DFT results

At the r2SCAN + SOC level, rhombohedral Ni9Ti2Zr [R-3m] (remark: The undoped crystal's own electrons and holes change the coefficient by 10 μV/K or more up to 10²¹ per cm³ at 300 K, up to 10²¹ at 600 K and up to 10²¹ at 900 K, and the second set's often at heavier doping and lower temperature too. Those values, of which some even have their sign reversed, hang on the overlap, and on giving electrons and holes the same relaxation time. HSE06 gives these bands no gap) shows an intrinsic Seebeck coefficient at 300 K of -15 μV K⁻¹, an intrinsic Seebeck coefficient at 600 K of -5 μV K⁻¹ and an intrinsic Seebeck coefficient at 900 K of 8 μV K⁻¹.
At the r2SCAN+rVV10 and r2SCAN level, rock-salt RbH [Fm-3m] shows an electron polaron coupling constant α of 1.98, an electron-polaron binding energy Eb of 193 meV, a polaron mass for electrons of 0.72 m_e, a Frohlich coupling strength for holes of 3.05, a hole polaron stabilization energy of 302 meV and a m* (hole polaron) of 2.3 m_e.
In the lab, CaSO4 (Cmcm) shows an electronic permittivity of 2.5 (anhydrite, polycrystal, optical frequencies), a refractive index of 1.576 (at 589 nm) and a size of the birefringence of 0.044 (anhydrite, single crystal, average value for the natural mineral). At the DFT (r2SCAN) level, anhydrite (anhydrous calcium sulfate) [Cmcm] shows an electronic contribution to the dielectric constant of 2.59, a phonon contribution to the static permittivity of 4.05, an optical refractive index of 1.61, a Δn of 0.057, a sub-gap reflectivity R of 0.055 and an electronic polarizability of 6.30 Å³ per formula unit.
According to HSE06 + SOC, electrons in SrYAl3O7 [Cmm2] has a thermopower at 900 K for a doping level of 1e+18 cm⁻³ of -536 μV K⁻¹, a thermopower at 900 K for a doping level of 1e+19 cm⁻³ of -340 μV K⁻¹ and a thermopower at 900 K for a doping level of 1e+20 cm⁻³ of -158 μV K⁻¹.
At the DFT (r2SCAN) level, tetragonal Ga2Pt2FeMnTi2 [P-4m2] shows a zz component of the Ti electric-field-gradient tensor in its principal axis system of -0.89 ×10²¹ V/m², an asymmetry parameter η of the Ti EFG tensor of 0.30, a Ti NQCC (absolute value) of 5.29 MHz, a highest zero-field quadrupole resonance frequency of the Ti nuclei of 1.12 MHz, a zz component of the Mn electric-field-gradient tensor in its principal axis system of 0.21 ×10²¹ V/m² and an asymmetry parameter η of the Mn EFG tensor of 0.00.
According to DFT (r2SCAN), VRuPt2 [Pmmn] has a Fermi-level density of states g(EF) in the presence of SOC of 0.63 per eV per atom and an atomisation energy per atom including spin-orbit effects of 5.67 eV per atom.
At the DFT (r2SCAN) level, hexagonal PbAgY [P-62m] shows a lightness in the CIE L*a*b* color space of 77, an a* coordinate in CIELAB color space of 1, a b* of -4 and a CIE 1976 a,b chroma of 4.
At the DFT (r2SCAN) level, orthorhombic AgCu3KCs3 [Pmm2] shows a ΔHf of 0.30 eV per atom.
According to DFT-PBEsol, monoclinic Sc4SbTe3 [P2/c] has a ρ of 5.786 g/cm^3, an average nearest-neighbor distance of 2.871 angstrom, a unit cell dimension a of 7.128 angstrom, a unit-cell parameter b of 8.204 angstrom, a length of lattice vector c of 7.122 angstrom and a lattice parameter β (conventional cell) of 109.4 degrees.
Experiment gives BiMnO3 (C2/c) a saturation moment per atom of 0.72 μB (monoclinic perovskite). At the PBE+D3 level, BiMnO3 [C2/c] shows a net magnetic moment μ of 0.80 μ_B/atom.
At the DFT (r2SCAN) level, La2Mg4NiIr [Amm2] shows an optical reflectivity R at 450 nm of 54 %, an optical reflectivity R at 550 nm of 56 %, an optical reflectivity R at 633 nm of 56 % and an optical reflectivity R at 650 nm of 55 %.
According to DFT (r2SCAN), hexagonal CoUGe [P63/mmc] has a N_6d(EF) of U in states/(eV·U atom) of 0.12, a N_5f(EF) of U in states/(eV·U atom) of 0.96, a N_3d(EF) of Co in states/(eV·Co atom) of 0.22, a N_4s(EF) of Ge in states/(eV·Ge atom) of 0.002 and a N_4p(EF) of Ge in states/(eV·Ge atom) of 0.065.